- a-Si<sub>29.4</sub>Al<sub>3.1</sub>Sr<sub>2.1</sub>O<sub>65.5</sub>: r2SCAN+rVV10 (remark: a learned potential made the glass) Cahill-Watson-Pohl minimum thermal conductivity at room temperature 1.0 W/mK, high-temperature amorphous limit of thermal conductivity (Cahill–Pohl) 1.2 W/mK, longitudinal acoustic velocity 5.68 km s⁻¹, transverse sound velocity v<sub>t</sub> 3.44 km s⁻¹
- a-Zn<sub>34.5</sub>Ga<sub>5.3</sub>W<sub>4.4</sub>O<sub>55.8</sub>: r2SCAN+rVV10 (remark: a learned potential made the glass) Cahill-Watson-Pohl minimum thermal conductivity at room temperature 0.89 W/mK, high-temperature amorphous limit of thermal conductivity (Cahill–Pohl) 0.98 W/mK, longitudinal acoustic velocity 4.73 km s⁻¹, transverse sound velocity v<sub>t</sub> 2.32 km s⁻¹
- a-Al–Li–Ti–O (28.3 at.% Al, 8.5 at.% Li, 5.5 at.% Ti and 57.7 at.% O): r2SCAN+rVV10 (remark: a learned potential made the glass) Cahill-Watson-Pohl minimum thermal conductivity at room temperature 1.4 W/mK, high-temperature amorphous limit of thermal conductivity (Cahill–Pohl) 1.8 W/mK, longitudinal acoustic velocity 7.48 km s⁻¹, transverse sound velocity v<sub>t</sub> 4.16 km s⁻¹
- amorphous As42Te39Se19: r2SCAN+rVV10 (remark: a learned potential made the glass; its conductivities tend to be high) Cahill-Watson-Pohl minimum thermal conductivity at room temperature 0.25 W/mK, high-temperature amorphous limit of thermal conductivity (Cahill–Pohl) 0.26 W/mK, longitudinal acoustic velocity 2.22 km s⁻¹, transverse sound velocity v<sub>t</sub> 1.18 km s⁻¹
- amorphous Hf59Ta41 oxide: r2SCAN+rVV10 (remark: a learned potential made the glass) Cahill-Watson-Pohl minimum thermal conductivity at room temperature 0.85 W/mK, high-temperature amorphous limit of thermal conductivity (Cahill–Pohl) 0.93 W/mK, longitudinal acoustic velocity 4.44 km s⁻¹, transverse sound velocity v<sub>t</sub> 2.38 km s⁻¹
- a-Ge<sub>2</sub>Sb<sub>2</sub>Se<sub>5</sub>: r2SCAN+rVV10 (remark: a learned potential made the glass; its conductivities tend to be high) Cahill-Watson-Pohl minimum thermal conductivity at room temperature 0.29 W/mK, high-temperature amorphous limit of thermal conductivity (Cahill–Pohl) 0.30 W/mK, longitudinal acoustic velocity 2.43 km s⁻¹, transverse sound velocity v<sub>t</sub> 1.33 km s⁻¹
- a-SiNO (atomic ratio Si:N:O = 47:43:10, 2.589 g/cc): r2SCAN+rVV10 (remark: a learned potential made the glass) Cahill-Watson-Pohl minimum thermal conductivity at room temperature 1.4 W/mK, high-temperature amorphous limit of thermal conductivity (Cahill–Pohl) 1.9 W/mK, longitudinal acoustic velocity 8.88 km s⁻¹, transverse sound velocity v<sub>t</sub> 5.33 km s⁻¹
- a-Si<sub>27.9</sub>Al<sub>4.5</sub>B<sub>2.1</sub>O<sub>65.6</sub>: r2SCAN+rVV10 (remark: a learned potential made the glass) Cahill-Watson-Pohl minimum thermal conductivity at room temperature 1.0 W/mK, high-temperature amorphous limit of thermal conductivity (Cahill–Pohl) 1.2 W/mK, longitudinal acoustic velocity 5.68 km s⁻¹, transverse sound velocity v<sub>t</sub> 3.50 km s⁻¹
- a-GeAsTe (atomic ratio Ge:As:Te = 31:32:37): r2SCAN+rVV10 (remark: a learned potential made the glass; its conductivities tend to be high) Cahill-Watson-Pohl minimum thermal conductivity at room temperature 0.30 W/mK, high-temperature amorphous limit of thermal conductivity (Cahill–Pohl) 0.31 W/mK, longitudinal acoustic velocity 2.55 km s⁻¹, transverse sound velocity v<sub>t</sub> 1.39 km s⁻¹
- a-Si–O–Na (22.5 at.% Si, 55.8 at.% O and 21.7 at.% Na): r2SCAN+rVV10 (remark: a learned potential made the glass) Cahill-Watson-Pohl minimum thermal conductivity at room temperature 0.90 W/mK, high-temperature amorphous limit of thermal conductivity (Cahill–Pohl) 1.0 W/mK, longitudinal acoustic velocity 4.95 km s⁻¹, transverse sound velocity v<sub>t</sub> 2.84 km s⁻¹
- a-In<sub>20.2</sub>Sn<sub>16.5</sub>O<sub>63.3</sub>: r2SCAN+rVV10 (remark: a learned potential made the glass) Cahill-Watson-Pohl minimum thermal conductivity at room temperature 0.91 W/mK, high-temperature amorphous limit of thermal conductivity (Cahill–Pohl) 1.0 W/mK, longitudinal acoustic velocity 5.05 km s⁻¹, transverse sound velocity v<sub>t</sub> 2.56 km s⁻¹
- a-Al–Si–Ti–La–O (21.6 at.% Al, 9.3 at.% Si, 4.1 at.% Ti, 2.2 at.% La and 62.7 at.% O): r2SCAN+rVV10 (remark: a learned potential made the glass) Cahill-Watson-Pohl minimum thermal conductivity at room temperature 1.2 W/mK, high-temperature amorphous limit of thermal conductivity (Cahill–Pohl) 1.5 W/mK, longitudinal acoustic velocity 6.80 km s⁻¹, transverse sound velocity v<sub>t</sub> 3.68 km s⁻¹
- a-Sn<sub>18.8</sub>In<sub>17.4</sub>O<sub>63.8</sub>: r2SCAN+rVV10 (remark: a learned potential made the glass) Cahill-Watson-Pohl minimum thermal conductivity at room temperature 0.93 W/mK, high-temperature amorphous limit of thermal conductivity (Cahill–Pohl) 1.0 W/mK, longitudinal acoustic velocity 5.14 km s⁻¹, transverse sound velocity v<sub>t</sub> 2.64 km s⁻¹
- a-SiN<sub>0.953</sub> (3.1 g/cc): r2SCAN+rVV10 (remark: a learned potential made the glass) Cahill-Watson-Pohl minimum thermal conductivity at room temperature 1.5 W/mK, high-temperature amorphous limit of thermal conductivity (Cahill–Pohl) 2.3 W/mK, longitudinal acoustic velocity 9.90 km s⁻¹, transverse sound velocity v<sub>t</sub> 5.66 km s⁻¹
- amorphous Si67H33 at 2.074 g/cm³: r2SCAN+rVV10 (remark: a learned potential made the glass) Cahill-Watson-Pohl minimum thermal conductivity at room temperature 1.1 W/mK, high-temperature amorphous limit of thermal conductivity (Cahill–Pohl) 1.3 W/mK, longitudinal acoustic velocity 6.83 km s⁻¹, transverse sound velocity v<sub>t</sub> 3.81 km s⁻¹
- amorphous Al55Ca26Si19 oxide: r2SCAN+rVV10 (remark: a learned potential made the glass) Cahill-Watson-Pohl minimum thermal conductivity at room temperature 1.2 W/mK, high-temperature amorphous limit of thermal conductivity (Cahill–Pohl) 1.4 W/mK, longitudinal acoustic velocity 6.45 km s⁻¹, transverse sound velocity v<sub>t</sub> 3.62 km s⁻¹